DFT results

CuO [C2/m]
functional: r2SCAN+U
cell volume V (8 atoms): 78.40 Å³
volume per atom: 9.800 Å³

hexagonal uranium(V,VI) oxide
functional: MACE-MPA-0 (machine-learned potential)
unit cell volume: 169.8 Å³
number of formula units Z: 1

orthorhombic CuSn4 [Ccce, No. 68]
functional: PBE
cell volume (Z = 4): 494.0 Å³

α-dimagnesium tricarbide
functional: rev-vdW-DF2
cell volume: 127.4 Å³
number of formula units Z: 2

monoclinic In5AsP4 [P21, No. 4]
functional: r2SCAN+rVV10
conventional cell volume: 519.6 Å³
number of formula units Z: 2

orthorhombic calcium hafnium oxide [Cmcm, No. 63]
functional: r2SCANh
cell volume V (Z = 4): 247.8 Å³

rhombohedral AlTi(BO3)2 [R-3, No. 148]
functional: r2SCAN+U
unit cell volume (hexagonal axes, 30 atoms): 260.4 Å³

tetragonal In2TeS4 [I4/m, No. 87]
functional: r2SCAN
cell volume V (Z = 2): 373.9 Å³

tetragonal Ba5MgAg2 [I4/mcm, No. 140]
functional: r2SCAN
cell volume V: 1420 Å³
number of atoms in the cell: 32

hexagonal BaAlGe [P-6m2, No. 187]
functional: PET-MAD-S 1.6 (machine-learned potential)
unit cell volume: 84.95 Å³
number of atoms in the cell: 3

Sc2AlN3 [P-3m1]
functional: revTPSS
unit cell volume: 62.81 Å³
number of atoms in the cell: 6
volume per atom: 10.47 Å³

tetragonal AgIn3P2Se2 [P-4m2, No. 115]
functional: LDA
volume of the unit cell (Z = 1): 203.8 Å³
volume per atom: 25.48 Å³